{"compound": "CsCdTlP2", "space_group": "C2/m", "system": "on the lattice of CsCdInP2", "method": "HSE06", "calculated min. direct gap [eV]": 0.751}